Calculated properties

LaY₂Sb₃ (space group Immm, No. 71)
functional: r²SCAN+rVV10
unscreened Drude plasma energy: 1.79 eV
energy of the lowest plasmon mode: 14.47 eV
solar absorptivity of the opaque material: 60 %
visible transmittance T_vis at a film thickness of 10 nm: 36 %
hyperbolic window width: 0.00 eV
mean imaginary dielectric constant ε₂ due to interband transitions at wavelengths of 800 to 2500 nm: 9.4

La₂Pd₄GaSb₃ (space group P4̄m2, No. 115)
functional: r²SCAN
unscreened Drude plasma energy: 4.26 eV
minimum Drude plasma frequency over polarization directions: 3.44 eV
energy of the lowest plasmon mode: 12.46 eV
solar absorptivity of the opaque material: 46 %
visible transmittance T_vis at a film thickness of 10 nm: 34 %
hyperbolic window width: 0.00 eV

Y3PtAl3 (space group C2/m)
functional: r²SCAN
unscreened Drude plasma energy: 2.61 eV
minimum Drude plasma frequency over polarization directions: 1.74 eV
energy of the lowest plasmon mode: 13.55 eV
quasi-static Q_LSPR (−ε_1/ε_2) at 633 nm: 0.10
solar absorptivity of the opaque material: 45 %
visible transmittance T_vis at a film thickness of 10 nm: 34 %

Hf4Rh7Si6 (space group Im-3m)
functional: r²SCAN
unscreened Drude plasma energy: 2.03 eV
energy of the lowest plasmon mode: 20.86 eV
solar absorptivity of the opaque material: 48 %
visible transmittance T_vis at a film thickness of 10 nm: 19 %
mean imaginary dielectric constant ε₂ due to interband transitions at wavelengths of 800 to 2500 nm: 13

Y₃Rh₂Ir (space group P4/mmm, No. 123)
functional: r²SCAN
unscreened Drude plasma energy: 3.93 eV
minimum Drude plasma frequency over polarization directions: 3.67 eV
energy of the lowest plasmon mode: 10.60 eV
quasi-static Q_LSPR (−ε_1/ε_2) at 633 nm: 0.68
solar absorptivity of the opaque material: 38 %
visible transmittance T_vis at a film thickness of 10 nm: 47 %

BaPd3Ag2 (space group P6/mmm)
functional: r²SCAN
unscreened Drude plasma energy: 3.72 eV
minimum Drude plasma frequency over polarization directions: 3.49 eV
energy of the lowest plasmon mode: 4.94 eV
width Δ(ħω) of the transparency band above the plasmon: 0.00 eV
quasi-static Q_LSPR (−ε_1/ε_2) at 633 nm: 0.03
solar absorptivity of the opaque material: 47 %

NiIr₄Ga₅ (space group P4/mmm, No. 123)
functional: r²SCAN
unscreened Drude plasma energy: 4.31 eV
minimum Drude plasma frequency over polarization directions: 3.93 eV
energy of the lowest plasmon mode: 20.06 eV
quasi-static Q_LSPR (−ε_1/ε_2) at 633 nm: 0.03
solar absorptivity of the opaque material: 44 %
visible transmittance T_vis at a film thickness of 10 nm: 32 %

Ti₂MoZn (space group P4/mmm, No. 123)
functional: r²SCAN
unscreened Drude plasma energy: 4.55 eV
minimum Drude plasma frequency over polarization directions: 4.00 eV
energy of the lowest plasmon mode: 15.52 eV
solar absorptivity of the opaque material: 39 %
visible transmittance T_vis at a film thickness of 10 nm: 14 %
hyperbolic window width: 0.00 eV

CaY₂Pt₉ (space group R3̄m, No. 166)
functional: r²SCAN
unscreened Drude plasma energy: 3.68 eV
minimum Drude plasma frequency over polarization directions: 2.87 eV
quasi-static Q_LSPR (−ε_1/ε_2) at 633 nm: 0.30
solar absorptivity of the opaque material: 37 %
visible transmittance T_vis at a film thickness of 10 nm: 22 %
hyperbolic window width: 0.00 eV

HgMo6S8 (space group R-3)
functional: r²SCAN
unscreened Drude plasma energy: 1.72 eV
energy of the lowest plasmon mode: 22.08 eV
solar absorptivity of the opaque material: 58 %
visible transmittance T_vis at a film thickness of 10 nm: 27 %
hyperbolic window width: 0.00 eV
mean imaginary dielectric constant ε₂ due to interband transitions at wavelengths of 800 to 2500 nm: 9.0

MgMn₄S₈ (space group F4̄3m, No. 216)
functional: r²SCAN
unscreened Drude plasma energy: 2.17 eV
energy of the lowest plasmon mode: 20.01 eV
solar absorptivity of the opaque material: 65 %
visible transmittance T_vis at a film thickness of 10 nm: 48 %
mean imaginary dielectric constant ε₂ due to interband transitions at wavelengths of 800 to 2500 nm: 9.5

BaSr2Zn3 (space group P4/mmm)
functional: r²SCAN
unscreened Drude plasma energy: 4.46 eV
minimum Drude plasma frequency over polarization directions: 4.02 eV
energy of the lowest plasmon mode: 9.02 eV
quasi-static Q_LSPR (−ε_1/ε_2) at 633 nm: 0.64
solar absorptivity of the opaque material: 32 %
visible transmittance T_vis at a film thickness of 10 nm: 39 %

MgZr₅Ru₆ (space group Immm, No. 71)
functional: r²SCAN
unscreened Drude plasma energy: 4.77 eV
minimum Drude plasma frequency over polarization directions: 4.57 eV
energy of the lowest plasmon mode: 12.75 eV
solar absorptivity of the opaque material: 46 %
visible transmittance T_vis at a film thickness of 10 nm: 23 %
hyperbolic window width: 0.00 eV

Pd3Cu2Ag3 (space group Immm)
functional: r²SCAN
unscreened Drude plasma energy: 5.83 eV
minimum Drude plasma frequency over polarization directions: 5.13 eV
quasi-static Q_LSPR (−ε_1/ε_2) at 633 nm: 0.51
solar absorptivity of the opaque material: 34 %
visible transmittance T_vis at a film thickness of 10 nm: 31 %
hyperbolic window width: 0.00 eV

Ta₅Ga (space group Cmmm, No. 65)
functional: r²SCAN
unscreened Drude plasma energy: 4.35 eV
minimum Drude plasma frequency over polarization directions: 3.66 eV
energy of the lowest plasmon mode: 21.16 eV
quasi-static Q_LSPR (−ε_1/ε_2) at 633 nm: 0.03
solar absorptivity of the opaque material: 39 %
visible transmittance T_vis at a film thickness of 10 nm: 20 %

Rb2PaW3O12 (space group R-3m)
functional: r²SCAN
unscreened Drude plasma energy: 1.85 eV
minimum Drude plasma frequency over polarization directions: 1.73 eV
energy of the lowest plasmon mode: 0.98 eV
width Δ(ħω) of the transparency band above the plasmon: 2.55 eV
solar absorptivity of the opaque material: 82 %
visible transmittance T_vis at a film thickness of 10 nm: 95 %

Ba₄AgAu₃ (space group Pmm2, No. 25)
functional: r²SCAN
unscreened Drude plasma energy: 3.78 eV
minimum Drude plasma frequency over polarization directions: 2.90 eV
energy of the lowest plasmon mode: 7.20 eV
quasi-static Q_LSPR (−ε_1/ε_2) at 633 nm: 0.57
solar absorptivity of the opaque material: 46 %
visible transmittance T_vis at a film thickness of 10 nm: 54 %

Ca3Ga2Al4 (space group C2/m)
functional: r²SCAN
unscreened Drude plasma energy: 3.03 eV
minimum Drude plasma frequency over polarization directions: 2.52 eV
energy of the lowest plasmon mode: 12.88 eV
solar absorptivity of the opaque material: 43 %
visible transmittance T_vis at a film thickness of 10 nm: 18 %
hyperbolic window width: 0.00 eV

Mg₂Pd₄Ag₃ (space group C2/m, No. 12)
functional: r²SCAN
unscreened Drude plasma energy: 5.89 eV
minimum Drude plasma frequency over polarization directions: 5.20 eV
quasi-static Q_LSPR (−ε_1/ε_2) at 633 nm: 0.55
solar absorptivity of the opaque material: 33 %
visible transmittance T_vis at a film thickness of 10 nm: 33 %
hyperbolic window width: 0.00 eV

Ni2Si (space group P-62m)
functional: r²SCAN
unscreened Drude plasma energy: 4.06 eV
minimum Drude plasma frequency over polarization directions: 3.64 eV
quasi-static Q_LSPR (−ε_1/ε_2) at 633 nm: 0.14
solar absorptivity of the opaque material: 44 %
visible transmittance T_vis at a film thickness of 10 nm: 28 %
mean imaginary dielectric constant ε₂ due to interband transitions at wavelengths of 800 to 2500 nm: 33
observed: Ni2Si (Pnma): plasma energy 2.4 eV (optical)

Hf2CP (space group P63/mmc)
functional: r²SCAN
unscreened Drude plasma energy: 4.53 eV
minimum Drude plasma frequency over polarization directions: 2.16 eV
energy of the lowest plasmon mode: 20.46 eV
solar absorptivity of the opaque material: 52 %
visible transmittance T_vis at a film thickness of 10 nm: 32 %
hyperbolic window width: 0.60 eV

PtCu2Au (space group P4/mmm)
functional: r²SCAN
unscreened Drude plasma energy: 6.92 eV
minimum Drude plasma frequency over polarization directions: 6.82 eV
quasi-static Q_LSPR (−ε_1/ε_2) at 633 nm: 0.47
solar absorptivity of the opaque material: 31 %
visible transmittance T_vis at a film thickness of 10 nm: 25 %
hyperbolic window width: 0.00 eV

AgInGa2 (space group P21/m)
functional: r²SCAN
unscreened Drude plasma energy: 7.44 eV
minimum Drude plasma frequency over polarization directions: 6.83 eV
energy of the lowest plasmon mode: 12.21 eV
quasi-static Q_LSPR (−ε_1/ε_2) at 633 nm: 0.84
solar absorptivity of the opaque material: 21 %
visible transmittance T_vis at a film thickness of 10 nm: 13 %

La₂Rh₃Ir (space group R3̄m, No. 166)
functional: r²SCAN
unscreened Drude plasma energy: 3.41 eV
energy of the lowest plasmon mode: 10.42 eV
quasi-static Q_LSPR (−ε_1/ε_2) at 633 nm: 0.43
solar absorptivity of the opaque material: 37 %
visible transmittance T_vis at a film thickness of 10 nm: 21 %
hyperbolic window width: 0.00 eV

DyCuAl (space group P6̄2m, No. 189)
functional: r²SCAN
unscreened Drude plasma energy: 3.78 eV
minimum Drude plasma frequency over polarization directions: 3.40 eV
energy of the lowest plasmon mode: 14.44 eV
quasi-static Q_LSPR (−ε_1/ε_2) at 633 nm: 0.03
solar absorptivity of the opaque material: 42 %
visible transmittance T_vis at a film thickness of 10 nm: 24 %

NbP (space group P6̄m2, No. 187)
functional: r²SCAN
unscreened Drude plasma energy: 2.20 eV
minimum Drude plasma frequency over polarization directions: 1.97 eV
energy of the lowest plasmon mode: 20.84 eV
solar absorptivity of the opaque material: 50 %
visible transmittance T_vis at a film thickness of 10 nm: 21 %
hyperbolic window width: 0.00 eV

V₃W₁₃ (space group Amm2, No. 38)
functional: r²SCAN
unscreened Drude plasma energy: 6.24 eV
minimum Drude plasma frequency over polarization directions: 6.18 eV
energy of the lowest plasmon mode: 10.54 eV
quasi-static Q_LSPR (−ε_1/ε_2) at 633 nm: 0.05
solar absorptivity of the opaque material: 38 %
visible transmittance T_vis at a film thickness of 10 nm: 19 %

CaIrZnAl (space group Amm2, No. 38)
functional: r²SCAN
unscreened Drude plasma energy: 3.71 eV
minimum Drude plasma frequency over polarization directions: 2.00 eV
energy of the lowest plasmon mode: 14.24 eV
quasi-static Q_LSPR (−ε_1/ε_2) at 633 nm: 0.39
solar absorptivity of the opaque material: 39 %
visible transmittance T_vis at a film thickness of 10 nm: 29 %

Ti₃Zn₂In (space group P4/mmm, No. 123)
functional: r²SCAN
unscreened Drude plasma energy: 3.74 eV
minimum Drude plasma frequency over polarization directions: 2.21 eV
energy of the lowest plasmon mode: 14.43 eV
solar absorptivity of the opaque material: 45 %
visible transmittance T_vis at a film thickness of 10 nm: 25 %
hyperbolic window width: 0.00 eV

MgIrGa (space group I212121)
functional: r²SCAN
unscreened Drude plasma energy: 3.90 eV
minimum Drude plasma frequency over polarization directions: 2.98 eV
energy of the lowest plasmon mode: 17.55 eV
quasi-static Q_LSPR (−ε_1/ε_2) at 633 nm: 0.38
solar absorptivity of the opaque material: 40 %
visible transmittance T_vis at a film thickness of 10 nm: 36 %

MgPtGa₂ (space group Cmcm, No. 63)
functional: r²SCAN
unscreened Drude plasma energy: 6.28 eV
minimum Drude plasma frequency over polarization directions: 4.65 eV
energy of the lowest plasmon mode: 14.72 eV
quasi-static Q_LSPR (−ε_1/ε_2) at 633 nm: 0.64
solar absorptivity of the opaque material: 33 %
visible transmittance T_vis at a film thickness of 10 nm: 33 %

LaNi2SnGe (space group P4/nmm)
functional: r²SCAN
unscreened Drude plasma energy: 4.20 eV
minimum Drude plasma frequency over polarization directions: 3.38 eV
energy of the lowest plasmon mode: 14.60 eV
quasi-static Q_LSPR (−ε_1/ε_2) at 633 nm: 0.03
solar absorptivity of the opaque material: 45 %
visible transmittance T_vis at a film thickness of 10 nm: 35 %